According to PET-OMAD-S+D3(BJ) (machine-learned potential), chalcopyrite copper gallium selenide [I-42d] has a unit cell volume (16 atoms) of 332.4 Å³ and a volume per atom of 20.78 Å³.
At the DFT (LDA) level, tetragonal LaYPt2B2N2 [P4mm] shows a conventional cell volume of 106.6 Å³ and a number of formula units Z of 1.
According to DFT-r2SCAN, tetragonal HfFe4As2 [P42/mnm] has a unit cell volume of 194.6 Å³, a number of atoms in the cell of 14 and a volume per atom of 13.90 Å³.
At the DFT-PBEsol level, tetragonal neodymium copper oxide [I4/mmm] shows a cell volume (14 atoms) of 178.2 Å³.
At the DFT-r2SCAN level, hexagonal barium monoxide [P63mc] shows a unit-cell volume of 194.8 Å³ and a number of atoms in the cell of 8.
According to PET-OMAD-S (machine-learned potential), BeCdSn2Sb4 [I-4] has a unit-cell volume (Z = 2) of 490.2 Å³.
According to DFT-r2SCAN, triclinic NaSi2O4(OH) [P1] has a unit-cell volume of 118.0 Å³ and a number of atoms in the cell of 9.
According to DFT-r2SCAN, orthorhombic barium magnesium tetrafluoride [Cmc21] has a unit cell volume (Z = 4) of 347.5 Å³.